Calculations on a (01-12) slab of Ca$_2$Zr$_7$O$_{16}$ in R-3 (O termination above O, O, Zr and Ca) with r2SCAN yield a surface energy of 1.60 J/m².
With r2SCAN, we obtain for a (010) slab of Li$_2$PbO$_3$ in C2/c (13.9 Å thin film) a surface energy of 1.48 J/m².
Calculations on the (110) surface of Al2Se3 in Imm2 (7.3 Å film) with PET-OMat-S (machine-learned potential) yield a surface energy of 0.35 J/m².
Calculations on a (012) slab of Ta$_2$NiAs in P2$_1$/m (nonmagnetic calculation) with PBEsol yield a surface energy of 2.03 J/m².
With r2SCAN, we obtain for the (10-1) surface of Mn13Ge2 in P-1 a surface energy of 1.39 J/m².
With r2SCAN, we obtain for a (100) slab of double perovskite Ba$_2$InTaO$_6$ a surface energy of 1.20 J/m².
With r2SCAN, we obtain for a (213) slab of scheelite-type SrCrO$_4$ (nonmagnetic calculation) a surface energy of 0.47 J/m².
With r2SCAN, we obtain for the (110) surface of Sc3Sb2Te in I4/mmm a surface energy of 0.51 J/m².
With r2SCAN, we obtain for the (102) surface of Ca2ReO4 in Pbca a surface energy of 1.42 J/m².
Calculations on a (301) slab of La$_2$BeAl$_2$O$_7$ in P-42$_1$m with r2SCAN yield a surface energy of 1.35 J/m².
With r²SCAN+rVV10, we obtain for a (213) slab of BiCu$_2$O$_4$ in I4$_1$/a (remark: may be polar) a surface energy of 1.25 J/m².
With rMS-RPBEl, we obtain for a (11-20) slab of Hf$_4$C$_2$SiGe in P-6m2 (8.1 Å thin film) (remark: doubtful: it includes the strain energy of another functional's geometry) a surface energy of 2.22 J/m².
With HSE06, we obtain for a (110) slab of Co$_3$Cu in P4/mmm (5.2 Å thin film) (remark: doubtful: it includes the strain energy of another functional's geometry) a surface energy of 1.60 J/m².
With SCAN, we obtain for a (100) slab of Al$_2$PAs in Pca2$_1$ (13.6 Å thin film) (remark: doubtful: it includes the strain energy of another functional's geometry) a surface energy of 0.73 J/m².
With r2SCAN, we obtain for the (112) surface of SrCaNi2O4 in I4/mmm a surface energy of 1.00 J/m².
Calculations on a (01-12) slab of Y$_8$Sc$_{18}$GaN$_{27}$ in P3m1 with r2SCAN (remark: may be polar) yield a surface energy of 2.38 J/m².
Calculations on the (010) surface of TaRhGe in Pnma (7.7 Å film) with WC (remark: doubtful: it includes the strain energy of another functional's geometry) yield a surface energy of 2.67 J/m².
Calculations on a (100) slab of InAlS$_2$ in I4/mcm (3.9 Å thin film) with r²SCAN+D4 yield a surface energy of 0.40 J/m².
Calculations on the (02-21) surface of Ca2AlTaO6 in R-3 with r2SCAN yield a surface energy of 1.51 J/m².
With r2SCAN, we obtain for a (111) slab of TiNbB$_2$ in Amm2 a surface energy of 3.03 J/m².
Calculations on a (100) slab of Cu$_2$AuAsTe$_4$ in I-42m with r²SCAN+rVV10 yield a surface energy of 0.42 J/m².
With PBEsol, we obtain for a (10-10) slab of PtAu in P6$_3$/mmc (7.3 Å thin film) a surface energy of 1.31 J/m².
Calculations on the (101) surface of SrMnSbF in P4/nmm (ending in Sb over MnF) with r2SCAN yield a surface energy of 0.74 J/m².
Calculations on a (10-10) slab of CoV$_3$N$_4$ in P6$_3$/mmc with r2SCAN yield a surface energy of 2.80 J/m².
With r2SCAN, we obtain for a (110) slab of Gd$_2$Ge$_2$O$_7$ in Fd-3m (remark: may be polar) a surface energy of 1.52 J/m².
Calculations on a (10-13) slab of φ-Mn$_3$Al$_{10}$ with r2SCAN yield a surface energy of 1.47 J/m².
Calculations on the (11-20) surface of Rb2LiGaF6 in R-3m (ending in 2 F over Rb2LiGaF2) with r2SCAN yield a surface energy of 0.40 J/m².
Calculations on a (11-20) slab of Mo$_2$AlC in R3m (6.0 Å thin film) with PBEsol yield a surface energy of 2.80 J/m².
With r2SCAN, we obtain for a (211) slab of cubic SrSnO$_3$ a surface energy of 1.47 J/m².
Calculations on the (010) surface of Hf3Zr6O in Cmc21 with r2SCAN yield a surface energy of 1.93 J/m².
With r2SCAN, we obtain for tetragonal Ag2CuTaTe4(100) surface in P-42m a surface energy of 0.31 J/m².
With r²SCAN+rVV10, we obtain for a (110) slab of TlGaSe$_2$ in I4/mcm (remark: may be polar) a surface energy of 0.74 J/m².